La2Au2Cu [C2/m]
functional: hybrid DFT (HSE06)
cell volume: 499.2 Å³
number of atoms in the cell: 20

Y-Ni compound YNi [No. 194]
functional: DFT-PBEsol
cell volume (4 atoms): 79.99 Å³

Cr₃Co₂GeN [No. 227]
functional: DFT (LDA)
cell volume: 1119 Å³
number of atoms in the cell: 112

Cd₄Se₃Te [No. 6]
functional: hybrid DFT (HSE06)
cell volume: 244.2 Å³
number of formula units Z: 1

MgGeP2 [I-42d]
functional: HISS+SOC
cell volume: 347.7 Å³
number of formula units Z: 4

Bi3SbSe2Te4 [Cm]
functional: PET-OMAD-S+D3(BJ) (machine-learned potential)
cell volume: 588.3 Å³
number of formula units Z: 2

Na2LiAs [P63/mmc]
functional: DFT-PBEsol
cell volume (8 atoms): 171.6 Å³

InGa₇PAs₇ [No. 8]
functional: DFT-PBE
cell volume: 770.0 Å³
number of formula units Z: 2

Cu₆In₃Al₂GaO₁₂ [No. 162]
functional: DFT-PBE
cell volume: 296.3 Å³
number of formula units Z: 1

Pd-Zn compound PdZn₂ [No. 35]
functional: DFT (r2SCAN)
cell volume (Z = 16): 671.0 Å³
volume per atom: 13.98 Å³

AlB2-type TiB2 [P6/mmm]
functional: PET-OMat-S (machine-learned potential)
cell volume (3 atoms): 25.72 Å³

K₂YNb₅O₁₅ (potassium yttrium niobium oxide) [No. 65]
functional: DFT (r2SCAN)
cell volume (46 atoms): 616.9 Å³

C22H25Br2NO2S2Ge [P-1]
functional: rVV10
cell volume: 1196 Å³
number of formula units Z: 2
volume per atom: 10.88 Å³

Mg₂Ga₂Se₃Te₂ [No. 164]
functional: rev-vdW-DF2
cell volume (9 atoms): 235.9 Å³

TiMoN₂ (titanium molybdenum nitride) [No. 166]
functional: SevenNet-0 (machine-learned potential)
cell volume (hexagonal axes): 115.2 Å³
number of formula units Z: 3
volume per atom: 9.598 Å³

PtPb [P63/mmc]
functional: DFT-PBEsol
cell volume: 87.22 Å³
number of atoms in the cell: 4
volume per atom: 21.80 Å³

Ba-Ca-Pt-Cu compound BaCaPt₃Cu [No. 160]
functional: SCAN+rVV10
cell volume (hexagonal axes, 18 atoms): 338.2 Å³

trigonal BaSi2 [P-3m1]
functional: DFT-PBEsol
cell volume: 73.90 Å³
number of atoms in the cell: 3
volume per atom: 24.63 Å³

Ba₂TiSnO₆ (barium titanium tin oxide) [No. 38]
functional: rigid-ion Morse (force field)
remark: doubtful
cell volume (20 atoms): 268.8 Å³
volume per atom: 13.44 Å³

Na₃InCl₆ (sodium indium chloride) [No. 14]
functional: r2SCAN+rVV10
cell volume (Z = 2): 464.4 Å³

LiSbO₂ [No. 11]
functional: HSE06+D3
cell volume (8 atoms): 114.6 Å³

Ti-Pd-Au compound TiPd₃Au₂ [No. 65]
functional: BEEF-vdW
cell volume: 197.6 Å³
number of formula units Z: 2

In₁₃Ge₂B₂As₁₅S₆₄ [No. 1]
functional: r2SCAN+rVV10
cell volume (Z = 1): 2357 Å³

monoclinic ErO(OH)
functional: r2SCAN+rVV10
cell volume (Z = 2): 83.68 Å³
volume per atom: 10.46 Å³

Pb₂BiNbO₆ (lead bismuth niobium oxide) [No. 25]
functional: DFT-PBEsol
cell volume: 167.2 Å³
number of atoms in the cell: 10
volume per atom: 16.72 Å³

HgB₂C₈N₈ [No. 164]
functional: r2SCAN+D3(BJ)-ATM
cell volume: 313.6 Å³
number of formula units Z: 1
volume per atom: 16.51 Å³

InSbTe3 [R3m]
functional: HSEsol
cell volume (hexagonal axes, Z = 3): 468.6 Å³
volume per atom: 31.24 Å³

La2Y2Al3Ga [P-4m2]
functional: PET-OMAD-S (machine-learned potential)
cell volume: 193.4 Å³
number of atoms in the cell: 8

YNbO₄ (yttrium niobium oxide) [No. 65]
functional: DFT (LDA)
cell volume: 153.6 Å³
number of atoms in the cell: 12

BiTiF₆ (bismuth titanium fluoride) [No. 148]
functional: DFT (r2SCAN)
cell volume (hexagonal axes, Z = 3): 371.3 Å³
volume per atom: 15.47 Å³

CaPt2BP [I4mm]
functional: MS-B86bl
cell volume: 147.8 Å³
number of atoms in the cell: 10

BaPd2Al [Pmmn]
functional: r2SCAN+rVV10
cell volume: 187.8 Å³
number of atoms in the cell: 8